Calculated properties

Task: estimate the DFT (r2SCAN) result for Hf3Rh2Pd (#65).
Answer: cell volume 210.2 Å³ and number of atoms in the cell 12

Q: What does EAM (force field) give for Ag2CoAl (#123)?
A: The cell volume (Z = 1) is 61.89 Å³.